Calculated properties

| formula | space group | theory | result |
|---|---|---|---|
| hexagonal Mg5Au3In | #193 | r2SCAN | unscreened Drude plasma energy 5.86 eV; lowest principal unscreened plasma frequency 5.70 eV; ħω of the lowest plasmon 11.12 eV; plasmonic FOM (−Re ε/Im ε) at 633 nm 1.6; solar absorptance of an opaque sample 18 %; VLT (10 nm film) 24 % |
| hexagonal Mn3ZnC2 | #194 | r2SCAN | unscreened Drude plasma energy 2.77 eV; lowest principal unscreened plasma frequency 2.71 eV; ħω of the lowest plasmon 12.53 eV; plasmonic FOM (−Re ε/Im ε) at 633 nm 0.09; solar absorptance of an opaque sample 45 %; VLT (10 nm film) 25 % |
| orthorhombic Ta5NiRu6 | #71 | r2SCAN | unscreened Drude plasma energy 2.67 eV; lowest principal unscreened plasma frequency 2.20 eV; ħω of the lowest plasmon 16.78 eV; solar absorptance of an opaque sample 43 %; VLT (10 nm film) 14 %; hyperbolic bandwidth 0.00 eV |
| rhombohedral Sc4AgZnAl2 | #166 | r2SCAN | unscreened Drude plasma energy 3.10 eV; ħω of the lowest plasmon 13.22 eV; plasmonic FOM (−Re ε/Im ε) at 633 nm 0.05; solar absorptance of an opaque sample 47 %; VLT (10 nm film) 27 %; hyperbolic bandwidth 0.00 eV |